Simulation summary

With r2SCAN, we obtain for L21 Fe2ZrSi a magnetic moment per atom of 0.00 μB per atom.